First-principles data

crystal  space group  theory  result
ZrGeO$_4$  #141  hybrid DFT (HSE06)  volume of the conventional unit cell (24 atoms) 281.0 Å³; volume per atom 11.71 Å³
La$_5$Pb$_2$O$_{12}$  #12  hybrid DFT (HSE06)  unit cell volume 620.1 Å³; number of atoms in the cell 38; volume per atom 16.32 Å³
thortveitite-type Sc$_2$Ge$_2$O$_7$  -  r2SCAN+rVV10  cell volume 272.1 Å³; number of formula units Z 2; volume per atom 12.37 Å³
Ti$_2$V$_3$Fe  #166  DFT (r2SCAN)  unit cell volume (hexagonal axes, 18 atoms) 252.7 Å³
NiPdAgIn  #47  optB88-vdW  unit cell volume (4 atoms) 63.83 Å³
Ba3Sb2P4  P21  DFT (r2SCAN)  unit-cell volume (Z = 2) 561.2 Å³
CoSbO$_2$Br  #11  r2SCAN+U+rVV10  conventional cell volume (Z = 2) 167.7 Å³
Ni$_4$AgPdSn$_2$  #160  PET-OMat-S (machine-learned potential)  unit cell volume (hexagonal axes) 352.0 Å³; number of formula units Z 3